r2SCAN+U run on LiSm2FeO6 in R-3 finished: field gradient Vzz (O) = 8.00 ×10²¹ V/m², field gradient's asymmetry (O) = 0.28, quadrupole coupling size (O) = 4.95 MHz, highest NQR line (O) = 1.46 MHz
HSE06 + SOC run on CaS₂O₃·6H₂O in P-1, no. 2, holes in the valence band (remark: The holes are so heavy that they may hop rather than move in bands, which the calculation assumes) finished: highest power factor over relaxation time (300 K) = 1.9 ×10¹⁰ W/(m K² s), highest power factor over relaxation time (600 K) = 1.6 ×10¹⁰ W/(m K² s), highest power factor over relaxation time (900 K) = 1.4 ×10¹⁰ W/(m K² s)
r2SCAN+rVV10 run on BiClTe/MoSe₂ bilayer finished: binding energy = 13.8 meV/Å², spacing = 3.66 Å, interface dipole = -0.0159 eV
DFT-r2SCAN run on Y₂CO in R-3m, no. 166 finished: colour CIELAB (L*) = 61, colour CIELAB (a*) = -1, colour CIELAB (b*) = 3, colour CIELAB (C*) = 3
DFT-r2SCAN run on La2(CN2)3 in C2/m finished: static permittivity = 12.0
DFT-r2SCAN run on Rh₂Mg₄Ca in P4₂/mnm, no. 136 finished: field gradient Vzz (Ca) = 1.69 ×10²¹ V/m², field gradient's asymmetry (Ca) = 0.97, quadrupole coupling size (Ca) = 1.67 MHz, highest NQR line (Ca) = 0.322 MHz, field gradient Vzz (Mg) = 1.53 ×10²¹ V/m², field gradient's asymmetry (Mg) = 0.33
r2SCAN + SOC run on K₂Se₂S in Cmc2₁, no. 36 finished: r2SCAN gap with the coupling = 1.13 eV
r2SCAN+DMFT at 600 K with a fixed double counting run on CuMnAs in Pnma, no. 62, double counting: fixed, bands: r2scan, kelvin: 600 finished: resistivity's change with a tenth of the assumed scattering rate = 2 %, paramagnet's power factor at 600 K by DMFT = 0.5 μW/(cm K²), paramagnet's electronic thermal conductivity at 600 K by DMFT = 4.6 W/(m K)
r2SCAN+D3(BJ) run on ordered Mg₀.₅Cd₀.₅O in R3m, no. 160, P = 8 GPa (remark: doubtful) finished: static permittivity = 7.0
PET-OMat-S+D3(BJ) (machine-learned potential) run on ordered Y₂ZnSn₀.₅Si₀.₅N₄ in Cm, no. 8 finished: highest zone-centre vibration of the computed cell = 727.7 cm⁻¹
DFT-r2SCAN run on Pd₂Mg₄Sc₅ in Pbam, no. 55 finished: states at the Fermi level = 0.90 per eV per atom
DFT-r2SCAN run on Zn₃MnZr₄ in P4/mmm, no. 123 finished: elastic constant (C11) = 130 GPa, elastic constant (C12) = 96.2 GPa, elastic constant (C13) = 84.6 GPa, elastic constant (C33) = 122 GPa, elastic constant (C44) = 67.3 GPa, elastic constant (C66) = 69.7 GPa
DFT-r2SCAN run on CsPaV2O7 in P4/mmm finished: electrons per atom (filled shells, V 3d) = 3.0, band centre from the valence band top (filled shells, V 3d) = -3.93 eV, electrons per atom (filled shells, O 2p) = 4.8, band centre from the valence band top (filled shells, O 2p) = -4.40 eV
DFT-HSE06 run on β-K2SO4-type Cs₂SeO₄ finished: computed band gap = 6.08 eV
DFT-r2SCAN run on BAl₃P₃As in P3m1, no. 156 finished: lowest optical phonon at the zone centre (negative if imaginary) = 74.62 cm⁻¹
DFT-PBEsol run on Pt₃Nb₅ in Cmmm, no. 65 finished: density of states within about 0.2 eV of the Fermi level = 0.738 states/eV per atom
DFT-HSE06 run on Zn₆Pt₃Sr₂ in P-62m, no. 189, (10-10)-oriented surface, film 6.7 angstroms in thickness finished: computed band gap = 0.00 eV
rev-vdW-DF2 run on ordered SnSe₀.₅Te₀.₅, two-dimensional crystal, lattice fixed to that of Ge₂SeTe finished: work function = 3.82 eV
DFT-r2SCAN run on Sr₂AsI in R-3m, no. 166, +1.5% [1-100] uniaxial strain finished: energy relative to the unstrained cell = 1.282 meV/atom, uniaxial stress, positive in tension = 0.759 GPa
r2SCAN + SOC run on PbSe in Cmcm, no. 63, electron carriers (remark: The undoped crystal's own electrons and holes change the coefficient by 10 μV/K or more up to 10¹⁹ per cm³ at 900 K, and the second set's often at heavier doping and lower temperature too. Those values hang on the gap, and on giving electrons and holes the same relaxation time. r2SCAN usually makes a gap too narrow. HSE06 gives these bands a gap of 0.88 eV) finished: Seebeck coefficient at 900 K (doping 1e+18 per cm³) = -186 μV/K, Seebeck coefficient at 900 K (doping 1e+19 per cm³) = -437 μV/K, Seebeck coefficient at 900 K (doping 1e+20 per cm³) = -271 μV/K, Seebeck coefficient at 900 K (doping 1e+21 per cm³) = -111 μV/K
HSE06 + SOC run on SC16 CuCl, holes in the valence band finished: Seebeck coefficient at 300 K (doping 1e+18 per cm³) = 652 μV/K, Seebeck coefficient at 300 K (doping 1e+19 per cm³) = 455 μV/K, Seebeck coefficient at 300 K (doping 1e+20 per cm³) = 273 μV/K, Seebeck coefficient at 300 K (doping 1e+21 per cm³) = 134 μV/K
DFT-r2SCAN run on aluminate sodalite Al₆Ca₄O₁₂Te, T/K = 600 finished: median free path (heat carriers) = 1.4 nm, median speed (heat carriers) = 2.4 km/s, median lifetime (heat carriers) = 0.62 ps
DFT-PBEsol run on CdO in R3m finished: lowest optical phonon at the zone centre (negative if imaginary) = 36.66 cm⁻¹
DFT-r2SCAN run on Y2SiO4(CO3) in P-1, neutral C vacancy, C-rich finished: defect formation energy = 6.85 eV